First-principles data

crystal; symmetry; system; method; remark; result
ScHf3Ni4; No. 6; -; DFT (r2SCAN); -; "3d-projected local density of states at the Fermi level per eV per scandium atom 0.71; 5d-projected local density of states at the Fermi level per eV per hafnium atom 0.84; 3d-projected local density of states at the Fermi level per eV per nickel atom 0.28"
Bi2MgIrO6; No. 14; -; DFT (r2SCAN); -; "bulk/shear modulus ratio 1.78; speed of longitudinal sound waves 4.38 km/s; S-wave velocity VS 2.48 km/s; average speed of sound 2.76 km/s; Debye temperature θD 353 K; minimum lattice contribution to the thermal conductivity 0.96 W/m·K"
CaPtP; No. 187; -; DFT (r2SCAN); -; "⟨V_Bader⟩(Ca) 13.2 Å3; ⟨V_Bader⟩(Pt) 25.6 Å3; ⟨V_Bader⟩(P) 21.0 Å3"
LaNpN3; No. 74; -; DFT (r2SCAN); -; "formation energy relative to the convex hull 8 meV/atom; E_coh 6.08 eV atom⁻¹; mass per unit volume 9.36 g/cm³; ΔHf (incl. SOC) -1.597 eV atom⁻¹"
BaTe2F10; No. 15; -; r²SCAN+rVV10; -; "EFG tensor eigenvalue Vzz for Ba 6.27 ×10²¹ V/m²; EFG asymmetry parameter η at the Ba site 0.64; magnitude of e²qQ/h at the Ba site 35.8 MHz; highest Ba NQR frequency 19.0 MHz; EFG tensor eigenvalue Vzz for Te -35.7 ×10²¹ V/m²; EFG asymmetry parameter η at the Te site 0.02"
Rb3U3Ge2O13; P-62c; -; r²SCAN+U; -; formation energy from the elements -2.82 eV atom⁻¹
palladium thiophosphate (Pd3P2S8); No. 164; vanadium on the Pd site, at the defect's most favorable μ limit; r²SCAN+rVV10 with HSE06 band edges; -; "defect formation energy ΔHD,q (q = +3, EF = EV) 1.01 eV; defect formation energy ΔHD,q (q = +2, EF = EV) 0.13 eV; defect formation energy ΔHD,q (q = +1, EF = EV) 0.11 eV; defect formation energy ΔHD,q (q = 0, EF = EV) 1.58 eV; defect formation energy ΔHD,q (q = -1, EF = EV) 3.97 eV"
Sc5P4Se; I4/m; -; DFT (r2SCAN); -; "Drude plasma frequency calculated with r2SCAN 3.66 eV; 300 K resistivity of 8-nm-wide square nanowires calculated with the r²SCAN functional 31.5 μΩ cm; electrical resistivity due to phonon scattering at 77 K, calculated with Ziman's formula and the r2SCAN functional 1.17 μΩ cm; τ_Drude (300 K, r2SCAN) 24.8 fs; temperature coefficient of resistivity (TCR) due to electron-phonon scattering at 300 K 0.411 % per K; maximum-to-minimum directional resistivity ratio from the r²SCAN functional 1.09"
TiMo4Cr; C2/m; -; DFT (r2SCAN); metallic, and in good metals electrons carry most of the heat; "bulk/shear modulus ratio 2.18; speed of longitudinal sound waves 6.11 km/s; S-wave velocity VS 3.26 km/s; average speed of sound 3.64 km/s; Debye temperature θD 440 K; minimum lattice contribution to the thermal conductivity 1.2 W/m·K"
Sc2Ni8ZnAu; No. 115; -; N12; -; near-Fermi-level density of states (DOS, window half-width ≈ 0.4 eV) 0.864 states/eV per atom
CaF2; Fm-3m; Y on Ca's site next to a vacancy of Ca; hybrid DFT (HSE06); "the host may rearrange around Y_Ca–v_Ca(+1); shallow levels aren't counted"; highest stable charge state q_max 1 e
wurtzite beryllium sulfide; No. 186; (11-20) biaxial strain, ε = -1.5%; SCAN0; -; atomic volume 13.9 Å³ per atom